1. Zr2As2TeSe in Imm2: r²SCAN zirconium 4d density of states at the Fermi energy per eV per zirconium atom 0.092, arsenic 4s density of states at the Fermi energy per eV per arsenic atom 0.001, arsenic 4p density of states at the Fermi energy per eV per arsenic atom 0.056, tellurium 5s density of states at the Fermi energy per eV per tellurium atom 0.001, tellurium 5p density of states at the Fermi energy per eV per tellurium atom 0.056, selenium 4p density of states at the Fermi energy per eV per selenium atom 0.048